| Formula | Space group | Method | E_g (r2SCAN, no SOC) [eV] |
|---|---|---|---|
| C4H10ClF2N | P2_1/c | r2SCAN meta-GGA | 6.33 |